First-principles data

substitutional B on the Si site at the C49-TiSi2(010)/Si(001) interface, 1.69×10¹⁴ cm⁻² | r²SCAN (remark: another sort of site lies lower; an idealized interface; this method failed its lab check) | electron barrier 0.72 eV | hole barrier 0.06 eV
film of K on SiGe(001) | r²SCAN with HSE06 band edges | electron barrier 0.924 eV | hole barrier 0.110 eV
Cmcm Pd3Te2(021) on a P63/mmc GaSe(0001) substrate | r²SCAN+rVV10 with HSE06 band edges (remark: this method failed a lab check: a barrier's change between two metals on one substrate) | electron barrier 0.75 eV | hole barrier 1.04 eV
Ta5Si3 on Si(001), with segregated Cl | r²SCAN with HSE06 band edges (remark: this method failed its lab check) | electron barrier 0.56 eV | hole barrier 0.56 eV
film of TaB on diamond(110) | r²SCAN with HSE06 band edges (remark: this method failed its lab check) | electron barrier 4.36 eV | hole barrier 0.94 eV
Ru(0001) on KCl(110) (rock salt structure) | r²SCAN+rVV10 with HSE06 band edges | electron barrier 2.56 eV
P6422 TaSi2(0001) on a P212121 BaGeO3(001) substrate | r²SCAN+rVV10 with HSE06 band edges (remark: this method failed a lab check: a barrier's change between two metals on one substrate) | electron barrier 0.22 eV | hole barrier 5.29 eV
Im-3m Na(110) on Pnma BaCO3(100) | r²SCAN+rVV10 with HSE06 band edges (remark: this method failed a lab check: a barrier's change between two metals on one substrate) | electron barrier 1.30 eV | hole barrier 4.96 eV
film of α-FeSi2 on ZnO(000-1) | r²SCAN with HSE06 band edges (remark: this method failed its lab check) | electron barrier 0.51 eV | hole barrier 1.99 eV
amorphous Nb2O5 on monolayer WS2 | r²SCAN with hybrid band edges (remark: a learned potential made the glass; this method failed its lab check) | electron barrier -0.037 eV | hole barrier 3.216 eV
P63/mcm Mn5Ge3(10-10) on a F-43m BeSe(110) substrate | r²SCAN+rVV10 with HSE06 band edges (remark: this method failed a lab check: a barrier's change between two metals on one substrate) | electron barrier 1.55 eV | hole barrier 1.78 eV
SrVO3 on AlP(110) | r²SCAN with HSE06 band edges (remark: this method failed its lab check) | electron barrier 1.65 eV | hole barrier 0.61 eV
Im-3m Mo(111) on a Fm-3m CdF2(111) substrate | r²SCAN+rVV10 with HSE06 band edges (remark: this method failed a lab check: a barrier's change between two metals on one substrate) | electron barrier 0.936 eV | hole barrier 4.29 eV
interface between Ni(001) and SiO2(110) (rutile structure) | r²SCAN+rVV10 with HSE06 band edges | electron barrier 3.80 eV [lab value: Ni on SiO2 (amorphous): Schottky barrier for electrons 3.65 eV (film)]
P63/mmc Mg(0001) on a F-43m SiGe(110) substrate | r²SCAN+rVV10 with HSE06 band edges (remark: this method failed a lab check: a barrier's change between two metals on one substrate) | electron barrier 0.623 eV | hole barrier 0.385 eV
Pm-3m FeNi3(100) on a Fm-3m MnS(100) substrate | r²SCAN+rVV10 with HSE06 band edges (remark: this method failed a lab check: a barrier's change between two metals on one substrate) | electron barrier 1.05 eV | hole barrier 1.77 eV
interface between Ir(111) and MoO3(100) (molybdite structure) | r²SCAN+rVV10 with HSE06 band edges | electron barrier 0.41 eV
film of La2Sb on GaAs(001) | r²SCAN with HSE06 band edges (remark: this method failed its lab check) | electron barrier -0.17 eV | hole barrier 1.39 eV
film of Y5Ge3 on Ge(001) | r²SCAN with HSE06 band edges | electron barrier 0.32 eV | hole barrier 0.33 eV
Fm-3m NbN(100) on an I4/mcm CsN3(112) substrate | r²SCAN+rVV10 with HSE06 band edges (remark: this method failed a lab check: a barrier's change between two metals on one substrate) | electron barrier 1.14 eV | hole barrier 4.27 eV
Fm-3m CoSi2(111) on a Fddd Sc2Te3(001) substrate | r²SCAN+rVV10 with HSE06 band edges (remark: this method failed a lab check: a barrier's change between two metals on one substrate) | electron barrier 0.182 eV | hole barrier 0.147 eV
Pm-3m NiAl(111) on I41/amd YVO4(100) | r²SCAN+rVV10 with HSE06 band edges (remark: this method failed a lab check: a barrier's change between two metals on one substrate) | electron barrier 0.306 eV | hole barrier 4.15 eV
Im-3m Mo(100) on P41212 SiO2(001) | r²SCAN+rVV10 with HSE06 band edges (remark: this method failed a lab check: a barrier's change between two metals on one substrate) | electron barrier 3.07 eV | hole barrier 4.48 eV [lab value: Mo on SiO2 (amorphous): Schottky barrier for electrons 3.4 eV (film, 300 K, photoelectric threshold, metal into oxide, internal photoemission)]